Calculated properties

Hg2CaGe (Fm-3m)
functional: HSE
lowest optical phonon frequency at Γ (imaginary shown as negative): 53.91 cm-1